Simulation summary

MgAu2Ga (P63/mmc) by PBEsol with spin–orbit coupling -> resistivity rise at 300 K 0.35 % per K, resistivity at 77 K 1.9 μΩ cm, resistivity of 8nm wire along best of three axes at 300 K 18 μΩ cm, current weighted mean free path at 300 K 16 nm, Drude lifetime at 300 K 14 fs, electronic thermal conductivity by Wiedemann Franz at 300 K 80 W/(m K)
LaRhAl4Si2 (P4/mmm) by r2SCAN -> resistivity rise at 300 K 0.38 % per K, resistivity at 77 K 4.6 μΩ cm, resistivity of 8nm wire along best of three axes at 300 K 51 μΩ cm, current weighted mean free path at 300 K 7.1 nm, Drude lifetime at 300 K 9.8 fs, electronic thermal conductivity by Wiedemann Franz at 300 K 21 W/(m K)